First-principles data

crystal  symmetry  functional  number of electrons in occupied 2p states per O atom  VBM-referenced center of mass of the occupied O 2p partial DOS [eV]  number of electrons in occupied 3p states per Cl atom  VBM-referenced center of mass of the occupied Cl 3p partial DOS [eV]
C12H32Cl2MgN4O6  P-1, no. 2  r2SCAN+rVV10  4.9  -3.57  5.7  -0.37